Calculated properties

formula, symmetry, system, method, remark, result
HfNbSi2C4, "Pm, #6", 1:1 superlattice, DFT-r2SCAN, -, formation enthalpy -0.15 eV per atom
InHfS2, "R3m, #160", -, DFT-r2SCAN, -, average Bader charge of In 0.36 e; average Bader charge of Hf 2.12 e; average Bader charge of S -1.24 e
TiMo8, "I4/mmm, #139", -, EAM (force field), -, single-crystal elastic constant C44 109.3 GPa; Poisson's ratio (Voigt–Reuss–Hill average) 0.295; polycrystalline longitudinal elastic wave velocity v_l 6.396 km/s; polycrystalline shear wave velocity 3.446 km/s; Debye temperature from elastic wave velocities 456.6 K
Cd3Zn2Se4Te, "Cm, #8", under 4 GPa, HISS, -, computed band gap 2.10 eV
K2NiF4-type Rb2MgF4, -, conduction electrons, HSE06 + spin-orbit coupling, -, (S²σ/τ)_max at T = 300 K 3.0 ×10¹⁰ W/(m K² s); (S²σ/τ)_max at T = 600 K 8.2 ×10¹⁰ W/(m K² s); (S²σ/τ)_max at T = 900 K 15 ×10¹⁰ W/(m K² s)
InAl3N2As2, "P3m1, #156", -, DFT-PBEsol, -, bulk modulus B_0 98 GPa
LaScSi, "I4/mmm, #139", -, DFT-r2SCAN, -, root-mean-square displacement of La along one axis at 0 K 0.037 Å; root-mean-square displacement of Sc along one axis at 0 K 0.051 Å; root-mean-square displacement of Si along one axis at 0 K 0.054 Å
Sr2MnS3, Pnma, -, r²SCAN shifted to the HSE06 gap, -, refractive index in the long-wavelength limit 2.21; electronic part of the relative permittivity (ε_el) 4.87; refractive index at 589 nm 2.31; birefringence Δn at long wavelengths 0.030; birefringence at a wavelength of 589 nm 0.042; V-number 15
Fe2MnSn, "I4mm, #107", -, DFT-r2SCAN, -, volume 14.7 Å^3/atom
La2O2Te, "I4/mmm, #139", -, DFT-r2SCAN, -, electronic part of the relative permittivity (ε_el) 6.18; lowest Γ-point optical vibrational wavenumber 72 cm-1; maximum zone-center phonon frequency with LO-TO splitting 522 cm-1; lowest polar transverse optical phonon frequency ω_TO 72 cm-1; Δn(0) 0.84
VF5, "P4/n, #85", under 1.5 GPa, HSE06+D3, -, relative volume change -11.40 %
ZrNiCuAl, "F-43m, #216", +0.75% biaxial strain parallel to (001), MACE-MPA-0 (machine-learned potential), -, lowest q = 0 optical phonon frequency ν_opt (minus sign if imaginary) 118.4 cm-1
CrAl3, "I4/mmm, #139", -, DFT (LDA), -, DOS within ~0.4 eV of E_F 0.480 states/eV per atom; max. atomic spin moment m_s 1.412 μ_B
K2ZnH4, "Pnma, #62", -, DFT-r2SCAN, -, static ε_r 7.4
β-MgMoO4, -, -, DFT-r2SCAN, -, mass per unit volume 3.81 g/cc; decomposition energy (negative if stable) -46 meV atom⁻¹; E_coh 5.61 eV per atom
cobaltomenite (CoSeO3·2H2O), -, -, r²SCAN+U, -, net magnetization 0.00 μB/atom
Ti2Nb4N3, "Cm, #8", -, DFT (LDA), doubtful: it includes the strain energy of another functional's geometry, formation enthalpy -1.50 eV per atom
KTbMgBr6, "P-31c, #163", -, r²SCAN+rVV10, -, average electron effective mass 2.30 m_0
La4SnPbO10, P2/m, +3% uniaxial strain along [010], B3LYP, -, computed smallest direct gap 2.957 eV
LiBa2Zn, "R3m, #160", -, "r²SCAN, with independent particles", -, Im(ñ) of the film at 365 nm 1.20; film n at 365 nm 0.40
W2TaNbC4, "Pmmm, #47", -, DFT-PBEsol, -, Debye temperature from elastic wave velocities 599.9 K
La3SbO4Cl4, "Pmm2, #25", -, DFT-r2SCAN, -, energy above the hull (EAH) 0.0 meV atom⁻¹; E_coh 5.55 eV per atom; mass per unit volume 5.31 g/cc; DFT+SOC formation energy -2.971 eV per atom
Pd3In8Ga, Pm-3m, -, DFT-r2SCAN, -, 4s orbital population per Ga atom (occupied states) 1.1; normalized first moment of the occupied Ga 4s projected density of states about E_F -6.56 eV; 4p orbital population per Ga atom (occupied states) 2.4; normalized first moment of the occupied Ga 4p projected density of states about E_F -3.53 eV
Ba3Pd4Bi2As2, "P-3m1, #164", -, r²SCAN+rVV10, -, average Bader charge of Ba 1.28 e; average Bader charge of Pd -0.50 e; average Bader charge of Bi -0.02 e; average Bader charge of As -0.90 e